First-principles data

compound, space group, case, theory, remark, result
LiGaGe2As4, No. 121, -, r2SCAN, -, magnetization M 0.0 μB per atom
mitrofanovite Pt3Te4, R-3m, dilute Cu solute, r2SCAN+rVV10, it replaces Pt; with a chemical potential of -0.25 eV for the replaced atom, heat of solution with respect to the pure elemental solute 0.83 eV
PuSe2I2, No. 2, -, r2SCAN+rVV10 shifted to the HSE06 gap, -, refractive index at 589 nm in a direction 12° from the b axis 2.19; refractive index at 589 nm in a direction 26° from the a axis 2.19; refractive index at 589 nm at 26° to the c axis 2.58
NaRhZrO4, Imma, Mg on Na's site, r2SCAN with HSE06 band edges, -, no. of unpaired e⁻ (charge +1) 0.00; no. of unpaired e⁻ (charge 0) 1; no. of unpaired e⁻ (charge -1) 0.00
BaY2Si2O7F2, No. 2, -, r2SCAN, -, electron polaron level below the CBM 1.74 eV; EST (electron) 0.59 eV
Sn5Se6, No. 166, ε_biax = -1% in the (0001) plane, r2SCAN+rVV10, -, strain component in the direction normal to (0001) 1.212 %
Mg5Ga5Sn, P-6m2, -, r2SCAN, -, 5p orbital population per Sn atom (occupied states) 3.8; occupied Sn 5p band center relative to the Fermi level -2.49 eV
Mg6ZnIn2, No. 136, -, r2SCAN, -, mean Bader basin volume V_Bader of Mg 10.8 Å³; mean Bader basin volume V_Bader of Zn 31.6 Å³; mean Bader basin volume V_Bader of In 48.4 Å³
CaIr2O6, No. 162, -, HSE06, -, calculated band-gap energy 0.0 eV
SrRh4P2, No. 136, -, r2SCAN, -, zz component of the P electric-field-gradient tensor in its principal axis system -1.34 ×10²¹ V/m²; ηQ(P) 0.17
CeAuSn, No. 194, -, r2SCAN, -, ρλ product along the least favorable axis 117 ×10⁻¹⁶ Ω m²
Ba3Ge2N2, P21/m, holes, r2SCAN+SOC, "The undoped crystal's own electrons and holes change the coefficient by 10 μV/K or more up to 10²¹ per cm³ at 300 K, up to 10²¹ at 600 K and up to 10²¹ at 900 K, and the second set's often at heavier doping and lower temperature too. Those values, of which some even have their sign reversed, hang on the overlap, and on giving electrons and holes the same relaxation time. r2SCAN can close a real gap. HSE06 gives these bands no gap", thermoelectric power at 600 K and a carrier density of 1e+18 cm⁻³ -14 μV K⁻¹; thermoelectric power at 600 K and a carrier density of 1e+19 cm⁻³ -14 μV K⁻¹; thermoelectric power at 600 K and a carrier density of 1e+20 cm⁻³ -14 μV K⁻¹; thermoelectric power at 600 K and a carrier density of 1e+21 cm⁻³ -24 μV K⁻¹